Pd$_8$GeSe$_{15}$O$_{40}$ (space group P1) | HSE06+D3 | net moment per formula unit: 0.00 μB